DFT results

## Cd$_7$ZnTe$_8$ in No. 216
DFT-r2SCAN results
one-dimensional √⟨u²⟩ for Zn at 0 K: 5.3 pm
one-dimensional √⟨u²⟩ for Zn at 300 K: 14.1 pm
one-dimensional √⟨u²⟩ for Cd at 0 K: 4.8 pm
one-dimensional √⟨u²⟩ for Cd at 300 K: 15.1 pm
one-dimensional √⟨u²⟩ for Te at 0 K: 4.2 pm
one-dimensional √⟨u²⟩ for Te at 300 K: 12.8 pm

## BaSi6N8 in Imm2
DFT-r2SCAN results
one-dimensional √⟨u²⟩ for N at 0 K: 5.1 pm
one-dimensional √⟨u²⟩ for N at 300 K: 6.6 pm
one-dimensional √⟨u²⟩ for Si at 0 K: 3.9 pm
one-dimensional √⟨u²⟩ for Si at 300 K: 5.3 pm
one-dimensional √⟨u²⟩ for Ba at 0 K: 3.8 pm
one-dimensional √⟨u²⟩ for Ba at 300 K: 8.7 pm